First-principles data

At the r2SCAN+U level, V2O3F3 (C2) shows a ΔE_hull of 55 meV atom⁻¹ and a theoretical density of 3.54 g cm⁻³. According to r2SCAN, K2SrPbO4 (P2/m, no. 10) has a ΔE_hull of 12 meV atom⁻¹, an E_coh of 3.99 eV atom⁻¹, a theoretical density of 5.38 g cm⁻³ and a formation energy with SOC of -1.753 eV atom⁻¹. At the r2SCAN+rVV10 level, Ag2U3Se8 (P-1, no. 2) shows a ΔE_hull of 81 meV atom⁻¹, an E_coh of 4.56 eV atom⁻¹, a theoretical density of 7.10 g cm⁻³ and a formation energy with SOC of -1.038 eV atom⁻¹. At the r2SCAN level, CsSe2IO8 (C2/m, no. 12) shows a ΔE_hull of 23 meV atom⁻¹, an E_coh of 3.25 eV atom⁻¹, a theoretical density of 4.15 g cm⁻³ and a formation energy with SOC of -0.774 eV atom⁻¹. According to r2SCAN+U, BiMg30NiO32 (Pmmm) has a ΔE_hull of 81 meV atom⁻¹, a theoretical density of 4.06 g cm⁻³ and a formation energy with SOC of -2.843 eV atom⁻¹. According to r2SCAN+rVV10, SrCaZnSbAs (Cmc2_1, no. 36) has a ΔE_hull of 55 meV atom⁻¹, an E_coh of 3.38 eV atom⁻¹, a theoretical density of 4.62 g cm⁻³ and a formation energy with SOC of -1.045 eV atom⁻¹. According to r2SCAN+rVV10, Sr2CuCl6 (P2_1/c, no. 14) has a ΔE_hull of 6 meV atom⁻¹, an E_coh of 3.98 eV atom⁻¹ and a theoretical density of 3.42 g cm⁻³. According to r2SCAN, alpha-AlF3 has a ΔE_hull of 0.0 meV atom⁻¹, an E_coh of 5.43 eV atom⁻¹ and a theoretical density of 3.25 g cm⁻³. Experiment gives it a cohesive energy of 5.35 eV per atom (heats of formation) and a density of 3.1 g/cm³ (trigonal). At the r2SCAN+rVV10 level, C16H12N2O2 (P2_1/c, no. 14) shows a ΔE_hull of 205 meV atom⁻¹, an E_coh of 5.32 eV atom⁻¹ and a theoretical density of 1.54 g cm⁻³. According to r2SCAN+U, LaMnGeO5 (P-1, no. 2) has a ΔE_hull of 0.0 meV atom⁻¹ and a theoretical density of 5.64 g cm⁻³. According to r2SCAN, antiperovskite Na3OCl has a ΔE_hull of 7 meV atom⁻¹, an E_coh of 3.12 eV atom⁻¹ and a theoretical density of 2.24 g cm⁻³. According to r2SCAN+rVV10, As2Se3 (Pnma, no. 62) has a ΔE_hull of 34 meV atom⁻¹, an E_coh of 2.95 eV atom⁻¹ and a theoretical density of 5.15 g cm⁻³. Experimentally, As2Se3 (amorphous, glass) has a density of 4.64 g/cm³. Experimentally, As2Se3 (phase not stated) has a cohesive energy of 2.93 eV per atom (heats of formation). At the r2SCAN level, Cd2ZrSnO6 (R3, no. 146) shows a ΔE_hull of 32 meV atom⁻¹, an E_coh of 4.99 eV atom⁻¹, a theoretical density of 6.95 g cm⁻³ and a formation energy with SOC of -2.172 eV atom⁻¹. According to r2SCAN, BaPuF6 (Fm-3m, no. 225) has a ΔE_hull of 111 meV atom⁻¹, an E_coh of 5.24 eV atom⁻¹, a theoretical density of 3.85 g cm⁻³ and a formation energy with SOC of -3.936 eV atom⁻¹. At the r2SCAN+rVV10 level, BaMg2P2 (Fddd) shows a ΔE_hull of 57 meV atom⁻¹, an E_coh of 3.67 eV atom⁻¹ and a theoretical density of 3.27 g cm⁻³. According to r2SCAN+U, Rb4BiPu3O12 (P-1, no. 2) has a ΔE_hull of 22 meV atom⁻¹ and a theoretical density of 7.34 g cm⁻³. At the r2SCAN+U+rVV10 level, Fe3(O2)4(PO4)2 (P-1, no. 2) shows a ΔE_hull of 191 meV atom⁻¹ and a theoretical density of 2.81 g cm⁻³. At the r2SCAN+rVV10 level, LaHBr2 (P63/mmc) shows a ΔE_hull of 0.0 meV atom⁻¹, an E_coh of 4.22 eV atom⁻¹ and a theoretical density of 4.91 g cm⁻³. At the r2SCAN level, K3GdV2O8 (P2_1/m, no. 11) shows a ΔE_hull of 0.0 meV atom⁻¹, an E_coh of 5.55 eV atom⁻¹ and a theoretical density of 3.86 g cm⁻³. According to r2SCAN+rVV10, (C6H12N10)Cl2 (P-1, no. 2) has a ΔE_hull of 225 meV atom⁻¹, an E_coh of 4.30 eV atom⁻¹ and a theoretical density of 1.64 g cm⁻³. According to r2SCAN+U, quadruple perovskite CaCu3Mn4O12 (Im-3, no. 204) has a ΔE_hull of 1 meV atom⁻¹ and a theoretical density of 5.72 g cm⁻³. According to r2SCAN+rVV10, HgZrSe2 (R-3m, no. 166) has a ΔE_hull of 42 meV atom⁻¹, an E_coh of 4.17 eV atom⁻¹, a theoretical density of 6.95 g cm⁻³ and a formation energy with SOC of -1.115 eV atom⁻¹. According to r2SCAN+rVV10, K2Hf2S5 (C2/c) has a ΔE_hull of 50 meV atom⁻¹, an E_coh of 5.13 eV atom⁻¹, a theoretical density of 4.25 g cm⁻³ and a formation energy with SOC of -1.728 eV atom⁻¹. According to r2SCAN, FrPH4 (Cmcm, no. 63) has a ΔE_hull of 14 meV atom⁻¹, a theoretical density of 3.12 g cm⁻³ and a formation energy with SOC of -0.210 eV atom⁻¹.